Simulation summary

Ca3PdGa3Sn2 (P-62m) / PBEsol+DMFT / γ: 7.281 mJ/(mol K²)
L12 TaCo3 (Pm-3m, #221), +0.8% equibiaxial strain in (111) / PBEsol+DMFT / γ: 11.636 mJ/(mol K²)
monoclinic Zr5TiN (Cm, #8) / PBEsol+DMFT / γ: 19.936 mJ/(mol K²)
tetragonal Sc2ZrPd (110) (P4/mmm, #123), film thickness 4.6 Å / PBEsol+DMFT / γ: 11.744 mJ/(mol K²)
orthorhombic VIr / PBEsol+DMFT / γ: 4.698 mJ/(mol K²)
tetragonal BaFeSi3 (100) (I4mm, #107), film thickness 6.4 Å / PBEsol+DMFT / γ: 37.130 mJ/(mol K²)
rhombohedral LaNiSi2 (R3m, #160) / PBEsol+DMFT / γ: 5.480 mJ/(mol K²)
tetragonal Y2NiMg (P4/mmm, #123) / PBEsol+DMFT / γ: 7.344 mJ/(mol K²)
LaFeIrSi2 (I-4m2) / PBEsol+DMFT / γ: 7.045 mJ/(mol K²)
HfFe3Al2 (Cmmm) / PBEsol+DMFT / γ: 30.582 mJ/(mol K²)
hexagonal Sc3RhIn3Sn2 (P-62m, #189) / PBEsol+DMFT / γ: 7.137 mJ/(mol K²)
orthorhombic TiVTaC3 (Imm2, #44) / PBEsol+DMFT / γ: 5.934 mJ/(mol K²)
RhCuTe4 (P2/m) / PBEsol+DMFT / γ: 4.896 mJ/(mol K²)
Nd3FeSn (Pm-3m), on the lattice of Sc3FeSn / PBEsol+DMFT / γ: 8.480 mJ/(mol K²)
rhombohedral Ni3In2Se2 (R-3m, #166), P = 8 GPa / PBEsol+DMFT / γ: 9.744 mJ/(mol K²)
FeB (Cmcm), +2.4% biaxial strain in the (001) plane, other dimensions held / PBEsol+DMFT / γ: 30.78 mJ/(mol K²); vs observed: unstrained FeB (Pnma): Sommerfeld coefficient = 10.33 mJ/(mol K²)